First-principles data

Compound  Space group  Method  Proportion of κ$_L$ due to wave-like phonon tunnelling at 300 K (Boltzmann equation, r2SCAN) [%]  κ$_L$ anisotropy (max/min) at 300 K from the r²SCAN phonon BTE  Smallest eigenvalue of the κ$_L$ tensor at 300 K (r2SCAN-BTE) [W/m-K]  Average phonon linewidth-to-frequency ratio at 300 K from the Boltzmann transport equation with r2SCAN [%]  Lattice thermal conductivity (κ$_{xx}$ + κ$_{yy}$ + κ$_{zz}$)/3 at 300 K (r2SCAN, BTE) [W/m-K]
monoclinic In$_2$Ag$_2$Te$_3$Se  C2, monoclinic  Boltzmann equation in r2SCAN+rVV10  8.73  1.09  1.05  6.01  1.08